crystal  space group  functional  result
K₃Na₃(NO₂)Br₅  P-1  r2SCAN meta-GGA  cell volume (28 atoms) 742.3 Å³
Ba4MgIn3  R-3m  DFT (PBEsol)  cell volume (hexagonal axes) 884.3 Å³; number of formula units Z 3
CePt3Be6  P63/m  DFT (PBE)  cell volume 253.0 Å³; number of atoms in the cell 20; volume per atom 12.65 Å³
platinum bismuth iodide (Pt₅Bi₈I₃)  C2/m  r²SCAN+rVV10  cell volume 912.3 Å³; number of atoms in the cell 32
AlB₇P₈  P-6m2  PBE+D3(BJ)  cell volume (16 atoms) 258.1 Å³; volume per atom 16.13 Å³
LuScH2O2Se2  Pm  MACE-MPA-0+D3(BJ) (machine-learned potential)  cell volume 117.0 Å³; number of atoms in the cell 8
LaPd₂Ga₃ intermetallic  P6/mmm  r2SCAN meta-GGA  cell volume 110.6 Å³; number of formula units Z 1
CaZnSn  P63mc  HSE06 hybrid DFT  cell volume 143.6 Å³; number of formula units Z 2; volume per atom 23.94 Å³
calcium iron scandium oxide (CaFeScO₄)  P4/nmm  r²SCAN+U  cell volume 179.5 Å³; number of formula units Z 2
LaNiCu₂ intermetallic  R3m  HSEsol  cell volume (hexagonal axes, Z = 3) 211.0 Å³; volume per atom 17.58 Å³
In2Ga3P5  I-4m2  DFT (PBE)  cell volume 459.8 Å³; number of formula units Z 2; volume per atom 22.99 Å³
K2TlPO4  Imm2  r²SCAN+D4  cell volume 271.6 Å³; number of formula units Z 2
Sc₃Os₃Cu₂Be intermetallic  Imma  r2SCAN meta-GGA  cell volume (36 atoms) 546.8 Å³; volume per atom 15.19 Å³
lead selenide (PbSe)  P6₃/mmc  vdW-DF3-opt2  cell volume 117.0 Å³; number of atoms in the cell 4
AgCuAlInTe₄  I-4  SOGGA  cell volume (16 atoms) 469.8 Å³
LuOF  R-3m  HISS  cell volume (hexagonal axes, Z = 6) 223.5 Å³